DFT results

hybrid DFT (HSE06) gives titanium incorporated on the indium sublattice next to a missing indium atom (TiIn–VIn) in cubic indium oxide (remark: the host may rearrange around Ti_In–v_In(+1)) a metastable (+/0) donor level above the valence band of 1.86 eV and a metastable (+/0) donor level below the conduction band of 0.75 eV.

DFT (r2SCAN) gives Eu2 H6 Pd1 (space group I4/mmm, tetragonal) a saturation magnetization of 1.66 T and a spin polarisation P(EF) of 84 %.

DFT (r2SCAN) predicts that amorphous SiO2/HfO2 with a dipole layer of Nb oxide (remark: a learned potential made the glass) has a ΔVT of -0.194 V, a change in thickness on adding the layer of 3.38 Å and an energy per cation relative to the crystalline oxide of -0.007 eV.

r2SCAN+rVV10 predicts that C13H11N3O2S (space group P-1, triclinic) has a principal EFG component Vzz at the S site of 8.21 ×10²¹ V/m², a S-site field-gradient asymmetry parameter of 0.09, a S quadrupolar coupling magnitude of 13.8 MHz and a S NQR frequency ν_NQR (highest line) of 6.90 MHz.

DFT (LDA) gives Ni2 Rh3 (space group C2/m, monoclinic) an atomic volume of 12 Å³ per atom.

PET-OMAD-S+D3(BJ) (machine-learned potential) predicts that a neutral missing gallium atom (VGa) in CuAu-ordered GaAs0.5Sb0.5 (32-atom simulation cell, with respect to the elemental phases) has a ΔEf of 2.0 eV.

r2SCAN+DMFT at 600 K, paramagnetic gives Cr1 F5 Zn1 (space group C2/c, monoclinic) (double counting: following, bands: r2scan, kelvin: 600) a DMFT band gap in the paramagnetic phase of 4.67 eV, a largest persistent on-site moment along one axis in the paramagnetic DMFT solution of 2.92 μB and a maximum DMFT instantaneous local moment √⟨m_z²⟩ of 3.00 μB.

r2SCAN+rVV10 gives Ni1 S3 Sn1 Zr1 (space group Cmcm, orthorhombic) a Ni 3d electron count per atom (filled states) of 8.8, a centre of gravity of the occupied Ni 3d states with respect to the Fermi energy of -2.02 eV, a Zr 4d electron count per atom (filled states) of 2.8, a Sn 5s electron count per atom (filled states) of 1.9, a centre of gravity of the occupied Sn 5s states with respect to the Fermi energy of -6.50 eV and a Sn 5p electron count per atom (filled states) of 1.8.

DFT-PBEsol predicts that ordered W0.5Mo0.5Ru (space group P4/mmm, tetragonal) has a calculated band-gap energy of 0.0 eV.

r2SCAN+rVV10 gives P-3m1 PdTe2(0001) on P63/mmc Na3Sb(0001) a smallest cross-interface atomic separation of 3.03 Å and an interface dipole of 1.93 eV.

r2SCAN+rVV10 gives Mg2SnPBr3 (space group P-3m1) a volumetric mass density of 4.20 g/cm^3, an energy relative to competing phases of 46 meV per atom, an E_coh of 3.33 eV per atom and a DOS at the Fermi level of 0.08 per eV per atom.

r2SCAN+U predicts that Mo2 O12 P3 Sr1 (space group P-1, triclinic) has a B/G of 1.26, a longitudinal sound velocity of 5.53 km/s, a transverse speed of sound of 3.44 km/s, an average elastic wave velocity vm of 3.79 km/s, a Debye characteristic temperature of 472 K and a minimum lattice thermal conductivity of 1.2 W m-1 K-1.

DFT (r2SCAN) predicts that Fe2 Ni5 Pt1 (space group Cmmm, orthorhombic) has an electronic DOS in a window of about ±0.2 eV centered on the Fermi energy of 0.817 states/eV per atom, a near-EF spin polarization of -66.50 % and a largest local magnetic moment (spin contribution) of 3.329 μB.

r2SCAN with spin–orbit coupling predicts that Au1 Sc1 Sr1 Te3 (space group P2_1/m, monoclinic) (remark: The undoped crystal's own electrons and holes change the coefficient by 10 μV/K or more up to 10¹⁹ per cm³ at 600 K and up to 10¹⁹ at 900 K, and the second set's often at heavier doping and lower temperature too. Those values hang on the gap, and on giving electrons and holes the same relaxation time. r2SCAN usually makes a gap too narrow. HSE06 gives these bands a gap of 0.57 eV) has a Seebeck coefficient α without doping (third most conductive axis, T = 300 K) of 118 μV/K, a Seebeck coefficient α without doping (third most conductive axis, T = 600 K) of 63 μV/K and a Seebeck coefficient α without doping (third most conductive axis, T = 900 K) of 42 μV/K.

r2SCAN+rVV10 gives K2YPuS4 (space group P2/m) a site-projected magnetic moment of Pu of 4.72 μB.

r2SCAN+rVV10 gives Br3 Cs2 Cu1 (space group C2/c, monoclinic) a Cu quadrupolar coupling magnitude of 58.1 MHz and a Cu NQR frequency ν_NQR (highest line) of 29.1 MHz.

DFT (r2SCAN) gives ZnGa4 (space group P-421c) a principal EFG component Vzz at the Zn site of -4.14 ×10²¹ V/m², a Zn-site field-gradient asymmetry parameter of 0.00, a Zn quadrupolar coupling magnitude of 12.2 MHz, a Zn NQR frequency ν_NQR (highest line) of 3.66 MHz, a principal EFG component Vzz at the Ga site of 3.15 ×10²¹ V/m² and a Ga-site field-gradient asymmetry parameter of 0.81.

r2SCAN+rVV10 predicts that Ba2 H6 Mg1 (space group P-3m1, trigonal) has a modulus of rigidity of 35 GPa and a modulus of elasticity in tension of 81 GPa.

DFT (r2SCAN) gives Bi1 La3 O7 (space group Cmcm, orthorhombic) an elastic stiffness constant C11 of 234 GPa, an elastic stiffness constant C12 of 88.0 GPa, an elastic stiffness constant C13 of 112 GPa, an elastic stiffness constant C22 of 166 GPa, an elastic stiffness constant C23 of 52.8 GPa and an elastic stiffness constant C33 of 213 GPa.

DFT (r2SCAN) gives Al1 Cu1 (space group Pnma, orthorhombic) (using the AuAl cell parameters) a lowest optical phonon frequency at Γ (imaginary shown as negative) of 49.65 cm^-1.

DFT (r2SCAN) gives Ni (space group R-3m) a real part of the relative permittivity at 633 nm of -16 and an imaginary part of the dielectric constant at a wavelength of 633 nm of 22.

r2SCAN with HSE06 band edges predicts that Cl on O's site in rhombohedral BiAlO3 (space group R3c) (in the growth that favours it most) (remark: further charges may be stable) has a formation energy ΔEf with the Fermi level at the center of the bandgap of 3.29 eV.

r2SCAN+U predicts that Fe1 Hg1 Mg14 O32 Si8 (space group P-1, triclinic) has a modulus of rigidity of 76 GPa and a modulus of elasticity in tension of 190 GPa.

r2SCAN shifted to the HSE06 gap gives F1 S2 Sc1 Sr1 (space group P4/mmm, tetragonal) a calculated excess of the optical onset over the energy gap of 0.60 eV, a direct absorption edge (α = 10 μm⁻¹) of 3.27 eV, a direct optical absorption coefficient α at λ = 589 nm of 0.00 per μm and an ideal solar cell efficiency for a 0.5 μm thick absorber with direct absorption only of 5.3 %.

HISS predicts that C14H26PdO6 (space group P-1, triclinic) (remark: doubtful) has an orientationally averaged effective hole mass (harmonic average) of 5.320 m₀.

r2SCAN with spin–orbit coupling predicts that Ba1 Ca2 O8 Os1 (space group P-1, triclinic) has a r2SCAN band gap with spin-orbit coupling of 0.11 eV.

r2SCAN+D3(BJ)-ATM predicts that the (100) surface of K3OBr (space group P4/mbm) (7.3 Å film) has a surface ionisation energy of 2.0 eV.

r2SCAN+rVV10 predicts that Au1 Se4 Ti1 (space group C2/m, monoclinic) (ISPIN = 1) has an atomic volume of 22 Å³ per atom.

DFT (r2SCAN) gives B2 Be1 O4 (space group Pmn2_1, orthorhombic) an atomic volume of 7 Å³ per atom.

DFT (r2SCAN) gives Ba2TcO4 (space group I4/mmm) a distance to the convex hull of 0.0 meV per atom, an E_coh of 5.67 eV per atom and a volumetric mass density of 6.67 g/cm^3.

r2SCAN with spin–orbit coupling predicts that Co1 Ga1 Mg1 Rh1 (space group F-43m, cubic) has a Co orbital magnetic moment (spin quantization axis along [1 −1 1]) of 0.047 μB and a Co orbital magnetic moment (spin quantization axis along [110]) of 0.048 μB.

DFT (r2SCAN) gives Be3 Eu1 O4 (space group P-62c, hexagonal) an enthalpy of formation of -3.0 eV per atom.